DFT results

At the G0W0 from r²SCAN (with r²SCAN's spin-orbit coupling added) level, monoclinic Ba2LaTaO6 in C2/m, monoclinic shows a calculated lowest direct energy gap at the G0W0 level including spin–orbit interaction of 5.68 eV and a calculated G0W0+SOC direct–fundamental gap difference of 0.11 eV.

At the G0W0 from r²SCAN (with r²SCAN's spin-orbit coupling added) level, KGa2AsS2 in P-4m2 shows a calculated lowest direct energy gap at the G0W0 level including spin–orbit interaction of 2.33 eV and a calculated G0W0+SOC direct–fundamental gap difference of 0.00 eV.

At the G0W0 from r²SCAN (with r²SCAN's spin-orbit coupling added) level, triclinic Ba2WO5 in P1, triclinic shows a calculated lowest direct energy gap at the G0W0 level including spin–orbit interaction of 5.49 eV and a calculated G0W0+SOC direct–fundamental gap difference of 0.15 eV.

At the G0W0 from r²SCAN (with r²SCAN's spin-orbit coupling added) level, trigonal Sr4Ta2O9 in P-3c1, trigonal shows a calculated lowest direct energy gap at the G0W0 level including spin–orbit interaction of 6.32 eV and a calculated G0W0+SOC direct–fundamental gap difference of 0.00 eV.

At the G0W0 from r²SCAN (with r²SCAN's spin-orbit coupling added) level, cubic Al4Sb3As in P-43m, cubic shows a calculated lowest direct energy gap at the G0W0 level including spin–orbit interaction of 1.64 eV and a calculated G0W0+SOC direct–fundamental gap difference of 0.12 eV.

At the G0W0 from r²SCAN level, monoclinic Na5SiO3N in P21/m, monoclinic shows a calculated lowest direct energy gap at the G0W0 level including spin–orbit interaction of 4.16 eV and a calculated G0W0+SOC direct–fundamental gap difference of 0.18 eV.